MACE-MPA-0 (machine-learned potential) run on lanthanum aluminum oxide in I4/mcm finished: unit-cell volume (Z = 4) = 223.2 Å³
GGA-PBE run on Ge7C in P3m1 finished: unit-cell volume = 168.6 Å³, number of atoms in the cell = 8